- CdIn<sub>2</sub>GeO<sub>6</sub> (R-3): r2SCAN lowest Γ-point phonon frequency excluding acoustic modes (imaginary reported as negative) 95.86 cm⁻¹, direction-averaged CLTE at 300 K 4.547 ×10⁻⁶ K⁻¹, average Grüneisen parameter at 300 K 0.762, heat capacity at constant pressure (300 K) 195.7 J/(mol K), entropy at 298.15 K 205.9 J/(mol K)
- Sn(SeO<sub>3</sub>)<sub>2</sub> (P2<sub>1</sub>/c): r2SCAN constant-volume heat capacity at 50 K 36.9 J/(mol K), constant-volume heat capacity at 100 K 80.1 J/(mol K), constant-volume heat capacity at 200 K 135.9 J/(mol K), constant-volume heat capacity at 298 K 167.4 J/(mol K), constant-volume heat capacity at 600 K 205.2 J/(mol K), constant-volume heat capacity at 1000 K 216.9 J/(mol K)
- LaRuIrGa<sub>2</sub> (I-4m2): r2SCAN ΔE<sub>hull</sub> 0.0 meV per atom, cohesive energy of the solid 5.29 eV atom⁻¹, DOS at E<sub>F</sub> 0.32 per eV per atom, Sommerfeld constant without mass enhancement 3.80 mJ/(mol K²), crystallographic density D<sub>x</sub> 10.08 g cm⁻³, formation energy per atom including spin-orbit coupling -0.672 eV atom⁻¹
- LiB<sub>6</sub>C (Immm): r2SCAN, harmonic first phonon band gap edge ratio from r2SCAN (upper/lower, 1 when there is no gap) 1.04, ZPVE (r²SCAN) 128.8 meV per atom, vibrational entropy S<sub>vib</sub> at 298 K (r2SCAN) 51.2 J/(mol K)
- Ca<sub>3</sub>BiAs (Pmmn): r2SCAN+rVV10 constant-volume heat capacity at 50 K 49.0 J/(mol K), constant-volume heat capacity at 100 K 90.0 J/(mol K), constant-volume heat capacity at 200 K 114.0 J/(mol K), constant-volume heat capacity at 298 K 119.5 J/(mol K), constant-volume heat capacity at 600 K 123.5 J/(mol K), constant-volume heat capacity at 1000 K 124.0 J/(mol K)
- co-substituted Cu<sub>6</sub>Sn<sub>5</sub> (Ag on 2/12 Cu sites, In on 2/10 Sn sites): r2SCAN volume change on formation from the elements -4.99 %, formation energy -0.0342 eV/atom, decomposition energy (compound minus competing phases) 0.017 eV/atom
- ZrVGe (P4/nmm): PBEsol+DMFT electronic specific heat coefficient 3.597 mJ/(mol K²)
- glassy tungsten-tantalum-boron (50 at.% W, 10 at.% Ta and 40 at.% B): r2SCAN (remark: a learned potential made the glass) phonon contribution to the entropy at 300 K 3.01 k_B per atom, E<sub>ZPE</sub> 58.5 meV per atom
- orthorhombic Y<sub>2</sub>Mo<sub>3</sub>O<sub>12</sub> (Pbcn): r2SCAN constant-volume heat capacity at 50 K 87 J/(mol K), constant-volume heat capacity at 100 K 173 J/(mol K), constant-volume heat capacity at 200 K 270 J/(mol K), constant-volume heat capacity at 298 K 320 J/(mol K), constant-volume heat capacity at 600 K 384 J/(mol K), constant-volume heat capacity at 1000 K 408 J/(mol K)
- Pt2AuPb4 (R-3m): r2SCAN, harmonic, at constant volume r2SCAN harmonic phonon heat capacity at 298 K 172.2 J/(mol K)
- TiRhAs(10-10) slab (P-62m), 5.6 Å film: PBEsol+DMFT electronic specific heat coefficient 12.318 mJ/(mol K²)
- YCoAsH (P4/nmm): r2SCAN ΔE<sub>hull</sub> 73 meV per atom, cohesive energy of the solid 4.35 eV atom⁻¹, DOS at E<sub>F</sub> 0.43 per eV per atom, Sommerfeld constant without mass enhancement 4.04 mJ/(mol K²), crystallographic density D<sub>x</sub> 6.68 g cm⁻³
- Hf<sub>4</sub>FeAl<sub>2</sub>O (P-3m1): PBEsol+DMFT electronic specific heat coefficient 14.344 mJ/(mol K²)
- Ni8Ga2Sb (C2/m), (001) surface, 5.5 Å film: PBEsol+DMFT electronic specific heat coefficient 40.70 mJ/(mol K²)
- ordered Ta<sub>0.3</sub>Nb<sub>0.7</sub> (C2/m): r2SCAN ΔE<sub>hull</sub> 5 meV per atom, cohesive energy of the solid 6.89 eV atom⁻¹, DOS at E<sub>F</sub> 1.33 per eV per atom, Sommerfeld constant without mass enhancement 3.14 mJ/(mol K²), crystallographic density D<sub>x</sub> 10.99 g cm⁻³, formation energy per atom including spin-orbit coupling -0.002 eV atom⁻¹; vs experiment: Ta0.3Nb0.7 (alloy, Im-3m): Sommerfeld coefficient 6.95 mJ/(mol K²)
- Li4MoO5 (I4): r2SCAN+U, harmonic, at constant volume vibrational heat capacity C<sub>v</sub> at 298 K from r2SCAN+U harmonic phonons 184 J/(mol K)
- Y4Au9Al13 (P-6m2): r2SCAN ΔE<sub>hull</sub> 0.0 meV per atom, cohesive energy of the solid 4.32 eV atom⁻¹, DOS at E<sub>F</sub> 0.35 per eV per atom, Sommerfeld constant without mass enhancement 21.3 mJ/(mol K²), crystallographic density D<sub>x</sub> 8.49 g cm⁻³, formation energy per atom including spin-orbit coupling -0.746 eV atom⁻¹
- La<sub>2</sub>Rh<sub>5</sub>Ga<sub>4</sub> (Fmmm): r2SCAN ΔE<sub>hull</sub> 35 meV per atom, cohesive energy of the solid 5.07 eV atom⁻¹, DOS at E<sub>F</sub> 0.41 per eV per atom, Sommerfeld constant without mass enhancement 10.6 mJ/(mol K²), crystallographic density D<sub>x</sub> 8.70 g cm⁻³
- Sr<sub>13</sub>Al<sub>6</sub>Si<sub>8</sub>O (C2/m): r2SCAN ΔE<sub>hull</sub> 5 meV per atom, cohesive energy of the solid 3.70 eV atom⁻¹, DOS at E<sub>F</sub> 0.23 per eV per atom, Sommerfeld constant without mass enhancement 15.4 mJ/(mol K²), crystallographic density D<sub>x</sub> 3.24 g cm⁻³
- La<sub>12</sub>ScSn<sub>3</sub> (P4/mmm): r2SCAN ΔE<sub>hull</sub> 34 meV per atom, cohesive energy of the solid 4.20 eV atom⁻¹, DOS at E<sub>F</sub> 1.21 per eV per atom, Sommerfeld constant without mass enhancement 45.6 mJ/(mol K²), crystallographic density D<sub>x</sub> 6.57 g cm⁻³, formation energy per atom including spin-orbit coupling -0.390 eV atom⁻¹
- Ag<sub>3</sub>MnS<sub>4</sub> (I-42m): r2SCAN S<sub>vib</sub> at 50 K 70.4 J/(mol K), S<sub>vib</sub> at 100 K 141.6 J/(mol K), S<sub>vib</sub> at 200 K 246.4 J/(mol K), S<sub>vib</sub> at 298 K 317.6 J/(mol K), S<sub>vib</sub> at 600 K 452.0 J/(mol K), S<sub>vib</sub> at 1000 K 552.0 J/(mol K)
- Ni3Sn2 with Cu on 1 of 12 Ni sites and In on 4 of 8 Sn sites: r2SCAN volume change on formation from the elements -12.62 %, formation energy -0.2107 eV/atom, decomposition energy (compound minus competing phases) 0.0112 eV/atom
- Sc<sub>3</sub>Co (Cmcm): r2SCAN ΔE<sub>hull</sub> 27 meV per atom, cohesive energy of the solid 4.32 eV atom⁻¹, DOS at E<sub>F</sub> 0.75 per eV per atom, Sommerfeld constant without mass enhancement 7.08 mJ/(mol K²), crystallographic density D<sub>x</sub> 3.91 g cm⁻³
- MgAgGa4 (F-43m): r2SCAN ΔE<sub>hull</sub> 186 meV per atom, cohesive energy of the solid 2.55 eV atom⁻¹, DOS at E<sub>F</sub> 0.33 per eV per atom, Sommerfeld constant without mass enhancement 4.68 mJ/(mol K²), crystallographic density D<sub>x</sub> 6.17 g cm⁻³
- Ta<sub>2</sub>CoAl<sub>3</sub> (R-3m): r2SCAN ΔE<sub>hull</sub> 0.0 meV per atom, cohesive energy of the solid 5.67 eV atom⁻¹, DOS at E<sub>F</sub> 0.34 per eV per atom, Sommerfeld constant without mass enhancement 4.74 mJ/(mol K²), crystallographic density D<sub>x</sub> 9.49 g cm⁻³, formation energy per atom including spin-orbit coupling -0.434 eV atom⁻¹
- Y4Mo2Ga3C3 (C2/c): r2SCAN ΔE<sub>hull</sub> 32 meV per atom, cohesive energy of the solid 5.47 eV atom⁻¹, DOS at E<sub>F</sub> 0.44 per eV per atom, Sommerfeld constant without mass enhancement 12.4 mJ/(mol K²), crystallographic density D<sub>x</sub> 6.32 g cm⁻³
- SrNiSe<sub>2</sub> (Cmcm): PBEsol+DMFT electronic specific heat coefficient 1.048 mJ/(mol K²)
- Sr<sub>3</sub>In<sub>7</sub>Ga<sub>4</sub> (C2/m): r2SCAN ΔE<sub>hull</sub> 44 meV per atom, cohesive energy of the solid 2.81 eV atom⁻¹, DOS at E<sub>F</sub> 0.34 per eV per atom, Sommerfeld constant without mass enhancement 11.1 mJ/(mol K²), crystallographic density D<sub>x</sub> 6.21 g cm⁻³
- Ba<sub>6</sub>Bi<sub>3</sub>O (Cmc2<sub>1</sub>): r2SCAN+rVV10 ΔE<sub>hull</sub> 120 meV per atom, cohesive energy of the solid 3.78 eV atom⁻¹, DOS at E<sub>F</sub> 0.28 per eV per atom, Sommerfeld constant without mass enhancement 6.7 mJ/(mol K²), crystallographic density D<sub>x</sub> 5.37 g cm⁻³, formation energy per atom including spin-orbit coupling -1.391 eV atom⁻¹
- CoAgTe4 (P2/m), at 0.5 GPa: PBEsol+DMFT electronic specific heat coefficient 6.918 mJ/(mol K²)
- NaMn5Se8 (Cm): r2SCAN ΔE<sub>hull</sub> 32 meV per atom, cohesive energy of the solid 3.49 eV atom⁻¹, DOS at E<sub>F</sub> 0.38 per eV per atom, Sommerfeld constant without mass enhancement 12.5 mJ/(mol K²), crystallographic density D<sub>x</sub> 5.03 g cm⁻³
- NdTeCl (P4/nmm): r2SCAN+rVV10 constant-volume heat capacity at 50 K 30.0 J/(mol K), constant-volume heat capacity at 100 K 55.2 J/(mol K), constant-volume heat capacity at 200 K 68.7 J/(mol K), constant-volume heat capacity at 298 K 72.0 J/(mol K), constant-volume heat capacity at 600 K 74.1 J/(mol K), constant-volume heat capacity at 1000 K 74.7 J/(mol K)